First-principles data

Calculations on triclinic Ga3Sr3N5 [#2] with r²SCAN yield a highest LO frequency of the IR-active modes of 717 cm⁻¹. With r²SCAN, we obtain for YIrSeS2 [Pnma] (gap: HSE06, wavelength: 800, thickness: 500) a calculated Kane energy at the minimum direct band gap of 0.07 eV. Calculations on Li4MgGa [P6/mmm] with r²SCAN yield an imaginary dielectric function ε2 (interband only) at 3 eV of 4.1 and an imaginary dielectric function ε2 (interband only) at 5 eV of 2.9. With r²SCAN, we obtain for monoclinic Bi2InTlO8 [#12] a formation energy from the elements of -0.85 eV/atom. With r2SCAN with HSE06 band edges, we obtain for an O vacancy in niocalite NbCa7Si4O17F (site at 0.64 0.27 0.18, multiplicity 2, Wyckoff letter a) (remark: further charges may be stable) a ZPL (h⁺ capture at q = +1) of 3.34 eV, a lattice relaxation energy for hole capture by the +1 charge state of 1.57 eV, a mean phonon energy ħω for hole capture at q = +1 of 61 meV, an emission maximum assuming radiative hole capture by a center of charge +1 of 1.77 eV and a spectral width of the emission at T = 300 K (h⁺ capture, initial q = +1) of 0.80 eV. With HSE06, we obtain for cubic Ag [#225] (under biaxial strain of +1.5% in the (110) plane, other dimensions fixed) a calculated E_gap of 0.00 eV. In the lab, unstrained Ag (Fm-3m) shows a band gap of 0 eV (a metal, no gap). With r2SCAN+rVV10, we obtain for the CrB-type YGe(1 0 1) surface [#63] a work function of 3.71 eV. With r²SCAN, we obtain for the a-Ta0.8Mg0.2O2.2–SiGe3 interface (remark: a learned potential made the glass; this method failed its lab check) a mass density of the insulator of 6.544 g/cm^3 and an insulator's high-frequency relative permittivity ε∞ of 3.766. Calculations on a S vacancy in orthorhombic HfCaS3 [#62] (4c lattice site at (0.47, 0.25, 0.62) in reduced coordinates) with DD-RSH-CAM (remark: further charges may be stable) yield a (+/2+) level relative to the valence band maximum of 2.37 eV and a (+/2+) level's depth below the conduction band minimum of 0.21 eV. With r²SCAN, we obtain for rhombohedral Sb2B3P4As [#160] a mass density of 4.284 g/cm^3, a nearest-neighbor distance averaged over all atoms of 2.156 angstrom, an a of 3.421 angstrom, a lattice constant c of 54.47 angstrom and an average nearest-neighbor distance at the 4-coordinate Sb site of 2.740 angstrom. With PBEsol, we obtain for neutral antisite Cu on the Al sublattice (next to 3 Al, 7 Cu and 1 Ru) in monoclinic Al5Cu4Ru [#8] (periodic cell with 30 atoms) a density of states N(E) averaged over approximately EF ± 0.4 eV of 0.356 states/eV per atom. With HSE06, we obtain for orthorhombic AgBa3F7 [#63] a calculated E_gap of 4.76 eV. With r²SCAN, we obtain for a neutral In vacancy in orthorhombic InYS3 [#62] (In-rich chemical potentials) a formation energy of 3.95 eV. Calculations on tetragonal Zn2GeSiP4 [#82] with r²SCAN yield a 1D RMS atomic displacement (Si, 0 K) of 4.7 pm, a 1D RMS atomic displacement (Si, 300 K) of 7.5 pm, a 1D RMS atomic displacement (P, 0 K) of 4.7 pm, a 1D RMS atomic displacement (P, 300 K) of 7.7 pm, a 1D RMS atomic displacement (Zn, 0 K) of 4.5 pm and a 1D RMS atomic displacement (Zn, 300 K) of 9.1 pm. With HSE06+BSE, we obtain for tetragonal MgBa2F6 [#139] (sheared by +2.25% between the [001] and [100] axes) an Eb^exc of the direct-exciton ground state of 1.308 eV and a refractive index at λ = 589 nm from the Bethe–Salpeter equation of 1.621. Calculations on orthorhombic Ni5Sb [#65] with r²SCAN yield a (ρλ)_max (worst transport axis) of 12.1 ×10⁻¹⁶ Ω m² and a spin polarization of the current of 44 %.